AgGaSn2 [No. 123], Sn-119 Mossbauer data by r²SCAN => Sn Mössbauer shift δ (w.r.t. CaSnO3 or SnO2) 2.72 mm/s, ΔEQ(Sn) 0.10 mm/s, EFG Vzz (Sn) -1.23 ×10²¹ V/m², asymmetry parameter η of the Sn EFG tensor 0.00
Sr2Ag4Zn3Sn [No. 115], Sn-119 Mossbauer data by r²SCAN => Sn Mössbauer shift δ (w.r.t. CaSnO3 or SnO2) 1.97 mm/s, ΔEQ(Sn) 0.94 mm/s, EFG Vzz (Sn) -11.4 ×10²¹ V/m², asymmetry parameter η of the Sn EFG tensor 0.00
Y2SnSe4 [No. 12], Sn-119 Mossbauer data by r2SCAN+rVV10 => Sn Mössbauer shift δ (w.r.t. CaSnO3 or SnO2) 3.97 mm/s, ΔEQ(Sn) 0.31 mm/s, EFG Vzz (Sn) -3.79 ×10²¹ V/m², asymmetry parameter η of the Sn EFG tensor 0.04
LiLa3SnS7 [No. 173], Sn-119 Mossbauer data by r²SCAN => Sn Mössbauer shift δ (w.r.t. CaSnO3 or SnO2) 1.31 mm/s, ΔEQ(Sn) 0.29 mm/s, EFG Vzz (Sn) -3.45 ×10²¹ V/m², asymmetry parameter η of the Sn EFG tensor 0.00
Sr2Au7Sn [No. 115], Sn-119 Mossbauer data by r²SCAN => Sn Mössbauer shift δ (w.r.t. CaSnO3 or SnO2) 2.14 mm/s, ΔEQ(Sn) 1.09 mm/s, EFG Vzz (Sn) -13.2 ×10²¹ V/m², asymmetry parameter η of the Sn EFG tensor 0.00
FrKSnO3 [C2/c], 119Sn Mössbauer spectrum by r²SCAN => Sn Mössbauer shift δ (w.r.t. CaSnO3 or SnO2) 0.48 mm/s, ΔEQ(Sn) -0.85 mm/s, EFG Vzz (Sn) 9.12 ×10²¹ V/m², asymmetry parameter η of the Sn EFG tensor 0.89
La2MgSnC [No. 123], Sn-119 Mossbauer data by r²SCAN => Sn Mössbauer shift δ (w.r.t. CaSnO3 or SnO2) 1.89 mm/s, ΔEQ(Sn) 0.40 mm/s, EFG Vzz (Sn) -4.85 ×10²¹ V/m², asymmetry parameter η of the Sn EFG tensor 0.00